DFT results

Within r2SCAN meta-GGA, HfGe(110) (Fm-3m) (HfGe termination above HfGe) is found to have a surface energy σ of 2.0 J m-2.

The (11-21) face of CdAs2 (cadmium diarsenide) (P-3m1) was studied in r2SCAN+D4, where its surface energy σ equals 0.4 J m-2.

Sc3C4(100) (P4/mnc) (Sc (out of Sc3C3) termination above C (out of ScC3), 2 Sc, ScC2 (out of ScC3), 2 C, Sc2C3 (out of Sc3C3), Sc3C4 and Sc3C3) was studied in r2SCAN meta-GGA, where its surface energy σ equals 1.6 J m-2.

The (100) face of (CO2)(SO2F2) (P42cm) was studied in r2SCAN+rVV10, where its surface energy σ equals 0.1 J m-2.

diamond-cubic germanium(110) (Fd-3m) (a half layer of Ge termination above Ge) was studied in r2SCAN meta-GGA, where its surface energy σ equals 1.4 J m-2. In the lab, Ge (Fd-3m) shows a surface energy of 1.06 J/m² ({111} implied).

LuCu4In(20-21) (P63mc) was studied in r2SCAN meta-GGA, where its surface energy σ equals 1.6 J m-2.

Within r2SCAN meta-GGA, HfSb(110) (P213) is found to have a surface energy σ of 1.2 J m-2.

Within r2SCAN meta-GGA, pyrochlore lutetium dititanate(111) is found to have a surface energy σ of 1.2 J m-2.

Within r2SCAN meta-GGA, the (10-12) surface of ZrTi2 (P6/mmm) is found to have a surface energy σ of 1.9 J m-2.

Sc2CoSi2(001) (C2/m) (Sc termination above Si) was studied in r2SCAN meta-GGA, where its surface energy σ equals 1.5 J m-2.

The (100) surface of Ba2Ir3O8 (C2/m) was studied in r2SCAN meta-GGA, where its surface energy σ equals 0.7 J m-2.

Within r2SCAN meta-GGA, MgZn7Se8(100) (F-43m) (a half layer of Zn termination above 4 Se) is found to have a surface energy σ of 0.6 J m-2.

The (010) surface of FeSiB (C2/m) (ending in FeSiB over FeSiB) was studied in r2SCAN meta-GGA, where its surface energy σ equals 2.2 J m-2.

The (001) surface of CaGa2Al (Pnma) (5.6 Å film) was studied in r2SCAN meta-GGA, where its surface energy σ equals 0.9 J m-2.

Cs2PdH2(001) (Pnnm) (13.6 Å thick film) was studied in DFT-LDA (remark: doubtful: it includes the strain energy of another functional's geometry), where its surface energy σ equals 0.2 J m-2.

InAlPAs(010) (Pmm2) (10.2 Å thick film) was studied in HSE06 hybrid DFT, where its surface energy σ equals 0.7 J m-2.

Within r2SCAN meta-GGA, Ru2Nb3O10(110) (Pna21) is found to have a surface energy σ of 1.5 J m-2.

V4MnFe3(211) (P-4m2) was studied in r2SCAN meta-GGA, where its surface energy σ equals 2.4 J m-2.

The (201) face of BaSe3 (barium triselenide) (P-421m) was studied in r2SCAN+rVV10, where its surface energy σ equals 0.6 J m-2.

HfCoAs(001) (Pnma) (10.7 Å thick film) was studied in DFT (PBEsol), where its surface energy σ equals 2.5 J m-2.

The (11-23) surface of U2Co3Si (P63/mmc) was studied in r2SCAN meta-GGA, where its surface energy σ equals 2.3 J m-2.

Within r2SCAN meta-GGA, the (110) surface of Ta2WMn (Fm-3m) (8.8 Å film) (remark: doubtful) is found to have a surface energy σ of 2.7 J m-2.

Within r2SCAN meta-GGA, the (100) surface of IrSiTe (P21/c) (ending in Te over Ir) is found to have a surface energy σ of 0.8 J m-2.

Within r2SCAN+rVV10, InGeTe3(0001) (R-3) (3 Te termination above Ge) is found to have a surface energy σ of 0.1 J m-2.